Computed values

Compound	Space group	Theory	Result
Ti$_3$AlC$_2$	P6$_3$/mmc, No. 194	rev-vdW-DF2	unit-cell volume (12 atoms) 151.3 Å³
ordered Mg$_{0.5}$Zn$_{0.5}$WO$_4$	P2, No. 3	PBEsol	volume of the unit cell (12 atoms) 131.5 Å³; volume per atom 10.96 Å³
AuNb2Se6	C2/m	r²SCAN+rVV10	cell volume V 407.7 Å³; number of atoms in the cell 18
ScRe5Sn2C2	I4/mmm	PBEsol	unit cell volume (Z = 2) 290.2 Å³
RuFe2Co2Ni	I4mm	PET-OMat-S (machine-learned potential)	unit cell volume (Z = 4) 279.4 Å³
Sr2Ir4ZnGa3	P-4m2	r²SCAN	unit cell volume 189.1 Å³; number of formula units Z 1; volume per atom 18.91 Å³
Mg$_3$STe$_2$	P3m1, No. 156	SevenNet-l3i5 (machine-learned potential)	volume of the conventional unit cell (6 atoms) 182.3 Å³
BrCl	P2, No. 3	r²SCAN+rVV10	cell volume 454.4 Å³; number of formula units Z 7
NaCl-type GaP	-	PET-OMAD-S (machine-learned potential)	volume of the conventional unit cell 131.8 Å³; number of formula units Z 4
Mg3NbSbO8	R3m	OFR2	volume of the conventional unit cell (hexagonal axes) 462.1 Å³; number of atoms in the cell 39; volume per atom 11.85 Å³
Li$_2$TeCl$_6$	P-31m, No. 162	PBEsol+D3(BJ)	unit cell volume 191.8 Å³; number of formula units Z 1
BiMgF7	Imma	r²SCAN	unit cell volume 589.3 Å³; number of atoms in the cell 36